DFT results

GaNiLa2 (space group P4/mmm) by DFT-PBEsol -> (ρλ)_ab 14.27 10⁻¹⁶ Ω m², νH 0.370, longitudinal acoustic velocity (polycrystalline average) 3.479 km/s, speed of sound (shear waves, polycrystal) 1.578 km/s, Debye temperature from elastic constants 185.6 K
Sn4AuPd (space group P4/mmm) by DFT-PBEsol -> (ρλ)_ab 11.01 10⁻¹⁶ Ω m², c-axis resistivity scaling figure of merit (ρ0λ) 10.70 10⁻¹⁶ Ω m², νH 0.452, longitudinal acoustic velocity (polycrystalline average) 3.255 km/s, speed of sound (shear waves, polycrystal) 0.966 km/s, Debye temperature from elastic constants 114.5 K